DFT results

* monoclinic ScGa3N4 in Cm, neutral missing Ga atom (VGa), site 2a at 0.75 0 0.42, Ga-rich: r²SCAN unrelaxed formation energy E_f 8.01 eV, variation of the total magnetic moment 3 μB
* 3R-TaSe2 in R3m, neutral missing Se atom (VSe), site 3a at 0 0 0.42, Se-rich: r2SCAN+rVV10 unrelaxed formation energy E_f 3.54 eV, variation of the total magnetic moment 2 μB
* monoclinic LaP5O14 in P21/c, neutral missing O atom (VO), site 4e at 0.27 0.09 0.38, O-rich: r²SCAN unrelaxed formation energy E_f 4.27 eV, variation of the total magnetic moment 0.0 μB
* FeCo4Ga3 in P4/mmm, neutral Fe vacancy, Fe-rich: r²SCAN (remark: ends as Co on Fe's site beside a vacancy of Co) unrelaxed formation energy E_f 3.13 eV, variation of the total magnetic moment 1.8 μB
* Ca3Zn3Te2O12 garnet, neutral missing Zn atom (VZn), Zn-rich: r²SCAN unrelaxed formation energy E_f 7.15 eV, variation of the total magnetic moment 2 μB
* Cs2AuBr in P4/mmm, neutral Br vacancy, Br-rich: r2SCAN+rVV10 unrelaxed formation energy E_f 4.26 eV
* triclinic CaZrGeO5 in P-1, neutral missing O atom (VO), site 2i at 0.28 0.37 0.6, O-rich: r²SCAN unrelaxed formation energy E_f 5.03 eV, variation of the total magnetic moment 0.0 μB
* ThPb3 in Pm-3m, neutral Pb vacancy, Pb-rich: r²SCAN unrelaxed formation energy E_f 0.72 eV
* orthorhombic TaCoP in Pnma, neutral missing P atom (VP), P-rich: r²SCAN unrelaxed formation energy E_f 3.47 eV, variation of the total magnetic moment -3.5 μB
* tetragonal AgZn2AlSe4 in I-42m, neutral missing Zn atom (VZn), Zn-rich: r²SCAN unrelaxed formation energy E_f 3.50 eV
* monoclinic BaRuO4 in P21/c, neutral missing Ba atom (VBa), Ba-rich: r²SCAN unrelaxed formation energy E_f 8.73 eV
* cubic ZrRu3C in Pm-3m, neutral missing Zr atom (VZr), Zr-rich: r²SCAN unrelaxed formation energy E_f 5.48 eV, variation of the total magnetic moment 0.0 μB
* tetragonal MgGa in I41/a, neutral missing Ga atom (VGa), Ga-rich: r²SCAN unrelaxed formation energy E_f 1.14 eV
* NbS3-HP, neutral missing Nb atom (VNb), site 2e at 0.34 0.25 0.04, Nb-rich: r2SCAN+rVV10 unrelaxed formation energy E_f 6.11 eV, variation of the total magnetic moment 0.1 μB
* tetragonal Al2SbAs in P-4m2, neutral missing As atom (VAs), As-rich: r2SCAN+rVV10 unrelaxed formation energy E_f 4.80 eV
* BaBi2Ta2O9 in I4/mmm, neutral O vacancy, site 4d at 0 0.5 0.25, O-rich: r²SCAN (remark: Another defect let the crystal relax to a form that is 12 meV per atom lower, so the crystal is unstable at 0 K, and these numbers are for the undistorted form) unrelaxed formation energy E_f 4.39 eV, variation of the total magnetic moment 0.0 μB